Crystal	Symmetry	System	Theory	Calculated direct gap Eg,dir [eV]	Median photon energy of the optical transitions [eV]
BaSrNH	P63mc, hexagonal	in the unit cell of BaCaNH	DD-r2SCANH	2.405	5.895